DFT results

Al on Si's site next to interstitial H in Si2N2O (space group Cmc21) was studied in DFT-HSE06, where its donor level (1+/0) above Ev equals 0.04 eV, its donor level (1+/0) below Ec equals 6.57 eV, its transition level (0/2−) above Ev equals 4.75 eV and its transition level (0/2−) below Ec equals 1.85 eV.